First-principles data

We ran HSE06+BSE on Cs1 H4 Pd1 Rb1 in I$\bar{4}$m2 and found that its energy of the lowest bright exciton is 2.652 eV.
We ran HSE06+BSE on Cd1 Cs1 Fe1 H6 Rb1 in P3m1 (on the lattice of CsRbMgFeH6) and found that its energy of the lowest bright exciton is 2.962 eV.
When H6 Na1 Ru1 Y1 in F$\bar{4}$3m (-0.8% biaxial strain in the (111) plane) is calculated with HSE06+BSE, the energy of the lowest bright exciton is 3.576 eV and the refractive index at 589 nm with excitons is 2.372.
We ran G0W0+BSE on I1 K1 O6 Pt1 in P312 and found that its energy of the lowest bright exciton is 3.353 eV.
We ran HSE06+BSE on a (111) slab of H6 Na2 Pd1 in Fm$\bar{3}$m (4.2 Å film) (remark: doubtful: the result may have an error that comes from the set-up or the analysis) and found that its energy of the lowest bright exciton is 3.229 eV.